Y5Ni2Bi (space group I4/mcm, no. 140) by PBEsol+DMFT at 600 K with a fixed double counting => relative DMFT spectral weight of the magnetic ions at the poorer gap edge (taken as 0 for no gap or a gap set by a wide band) 0.00 %, electronic heat capacity coefficient by DMFT 18.96 mJ/(mol K²)
Y3Fe7B2 (space group R-3m) by DFT-r2SCAN => energy above hull (E_hull) 52 meV atom⁻¹, cohesive energy 4.91 eV/atom, N(E_F) 0.32 per eV per atom, band value of the electronic specific heat coefficient 9.0 mJ/(mol K²), density 6.62 g/cm3
BaFe4As12 skutterudite by DFT-r2SCAN => energy above hull (E_hull) 27 meV atom⁻¹, cohesive energy 3.50 eV/atom, N(E_F) 0.04 per eV per atom, band value of the electronic specific heat coefficient 1.7 mJ/(mol K²), density 7.07 g/cm3 [expt.: Sommerfeld coefficient = 62 mJ/(mol K²) (filled skutterudite)]
Ni3RhPd (space group P-1, no. 2) by DFT-r2SCAN => energy above hull (E_hull) 43 meV atom⁻¹, cohesive energy 4.66 eV/atom, N(E_F) 1.05 per eV per atom, band value of the electronic specific heat coefficient 12.40 mJ/(mol K²), density 10.43 g/cm3
Y3Rh3Ga8 (space group Immm, no. 71) by DFT-r2SCAN => energy above hull (E_hull) 43 meV atom⁻¹, cohesive energy 4.45 eV/atom, N(E_F) 0.51 per eV per atom, band value of the electronic specific heat coefficient 16.8 mJ/(mol K²), density 7.54 g/cm3
HfRhIn5 (space group P4/mmm, no. 123) by PBEsol+DMFT => Sommerfeld coefficient γ 6.909 mJ/(mol K²)
ScZr3Zn8 (space group R3m, no. 160) by DFT-r2SCAN => energy above hull (E_hull) 15 meV atom⁻¹, cohesive energy 3.11 eV/atom, N(E_F) 0.35 per eV per atom, band value of the electronic specific heat coefficient 9.8 mJ/(mol K²), density 7.03 g/cm3
TaMn4Pt (space group F-43m, no. 216) by PBEsol+DMFT => Sommerfeld coefficient γ 22.974 mJ/(mol K²)